r2SCAN+D3(BJ) gives elemental sulfur (No. 154) a cell volume (3 atoms) of 74.78 Å³.
PBE gives LiCo6Bi4 (P-6m2) a unit cell volume of 195.4 Å³ and a number of formula units Z of 1.
PBE gives MnFePt2 (No. 47) (remark: not the ground state) a unit-cell volume of 58.01 Å³ and a number of atoms in the cell of 4.
r2SCAN+rVV10 predicts that K4Li2MgSiAs4 (No. 121) has a conventional cell volume (24 atoms) of 579.1 Å³.
MACE-MPA-0 (machine-learned potential) gives TaNb4N5 (No. 166) a unit cell volume (hexagonal axes) of 331.2 Å³, a number of formula units Z of 3 and a volume per atom of 11.04 Å³.
OFR2 predicts that LaNi4Ag (No. 216) has a volume of the unit cell (Z = 4) of 346.2 Å³.
SevenNet-l3i5 (machine-learned potential) predicts that MgZn3O4 (No. 160) has a volume of the conventional unit cell (hexagonal axes) of 296.5 Å³, a number of formula units Z of 3 and a volume per atom of 12.35 Å³.
r²SCAN gives La2NiSb (Pnma) a volume of the unit cell of 446.0 Å³ and a number of formula units Z of 4.
PET-OMat-S (machine-learned potential) predicts that Cr4Mg2CAs (P-3m1) has a cell volume of 109.6 Å³ and a number of atoms in the cell of 8.
SevenNet-l3i5 (machine-learned potential) gives zinc-blende SiGe a conventional cell volume of 175.0 Å³ and a number of formula units Z of 4.
PET-OMat-S (machine-learned potential) predicts that ScMnNi2P2 (No. 26) has a cell volume V of 155.0 Å³ and a number of atoms in the cell of 12.
optPBE-vdW predicts that Hf4Pd2Ag3Au3 (No. 107) has a conventional cell volume (Z = 2) of 441.9 Å³.
WC gives ZrTaAlC (No. 186) a unit cell volume of 123.4 Å³ and a number of atoms in the cell of 8.
PET-OMAD-S (machine-learned potential) gives Hf3C2 (No. 160) a unit cell volume (hexagonal axes) of 220.5 Å³ and a number of formula units Z of 3.
PBEsol predicts that NbV2CN2 (No. 38) has a conventional cell volume (Z = 2) of 112.2 Å³.
PBEsol predicts that MgSn5 (No. 189) has a volume of the unit cell (Z = 1) of 151.9 Å³.
r²SCAN gives NaK2Br3 (No. 139) a volume of the unit cell of 397.4 Å³, a number of formula units Z of 2 and a volume per atom of 33.12 Å³.
vdW-DF3-opt2 gives gold(III) phosphate (No. 72) a unit cell volume of 300.2 Å³ and a number of atoms in the cell of 24.
BLYP gives Sr2ZrSnO6 (No. 99) a volume of the unit cell of 148.8 Å³ and a number of atoms in the cell of 10.
r²SCAN gives A-site-ordered perovskite YCu3Mn4O12 (No. 204) a conventional cell volume (40 atoms) of 378.4 Å³ and a volume per atom of 9.460 Å³.
r2SCAN+rVV10 predicts that Ni12AlP3 (No. 123) has a volume of the unit cell of 166.0 Å³, a number of atoms in the cell of 16 and a volume per atom of 10.38 Å³.
r2SCAN+D3(BJ) predicts that WReS2Se2 (No. 187) has a unit cell volume of 113.0 Å³, a number of formula units Z of 1 and a volume per atom of 18.83 Å³.
HSE06 predicts that InTi3Ag2 (P4/mmm) has a conventional cell volume (6 atoms) of 107.6 Å³ and a volume per atom of 17.94 Å³.
PET-OMAD-S (machine-learned potential) gives copper cadmium tin selenide (No. 39) a unit cell volume of 772.7 Å³ and a number of formula units Z of 4.